Simulation summary

We ran DFT-r2SCAN on CuYLa2O5 (P21/m) and found that its conventional cell volume is 306.2 Å³, its number of atoms in the cell is 18 and its volume per atom is 17.01 Å³.
We ran DFT-PBEsol on Ti6PtPb (Pm-3) and found that its conventional cell volume (8 atoms) is 132.3 Å³.
When Pd5Cu (R32) is calculated with DFT-r2SCAN, the conventional cell volume (hexagonal axes) is 261.9 Å³ and the number of atoms in the cell is 18.
When GaTlSeTe (Cm) is calculated with DFT-PBEsol, the conventional cell volume is 688.2 Å³, the number of atoms in the cell is 24 and the volume per atom is 28.68 Å³.
We ran DFT-PBEsol on AlInGaN3 (C2/m) and found that its conventional cell volume is 242.7 Å³ and its number of atoms in the cell is 24.
When Sn3Hg2Ac2 (C2/m) is calculated with DFT-r2SCAN, the conventional cell volume (14 atoms) is 416.6 Å³.
We ran MACE-MPA-0 (machine-learned potential) on GeTi2SnO8 (R3m) and found that its conventional cell volume (hexagonal axes, 36 atoms) is 906.4 Å³.
When NaNiO2 (sodium nickel oxide) (P21/c) is calculated with DFT-r2SCAN, the conventional cell volume is 78.09 Å³ and the number of formula units Z is 2.
When CsPt2Te3 (R-3m) is calculated with BLYP, the conventional cell volume (hexagonal axes, 36 atoms) is 1312 Å³.
When Cr2Ca3Si3O12 garnet is calculated with optB88-vdW, the conventional cell volume is 1749 Å³, the number of atoms in the cell is 160 and the volume per atom is 10.93 Å³.
We ran DFT-r2SCAN on Mo3PbO8 (Immm) and found that its conventional cell volume (24 atoms) is 301.4 Å³ and its volume per atom is 12.56 Å³.
We ran vdW-DF2 on Au2Cs3I (P4/mmm) and found that its conventional cell volume (6 atoms) is 280.5 Å³.